DFT results

Na3Ag3W2O6F6 in R-3 | DFT (r2SCAN) | unit cell volume (hexagonal axes): 809.4 Å³ | number of formula units Z: 3
Ba2CdO3 in Pnma, no. 62 | DFT (PBEsol) | cell volume (Z = 4): 423.9 Å³
MgSnO in I4/mmm, no. 139 | r2SCAN+rVV10 | cell volume (12 atoms): 197.9 Å³
Ca2ScSbO6 in P21/c, no. 14 | hybrid DFT (HSE06) | cell volume (20 atoms): 242.8 Å³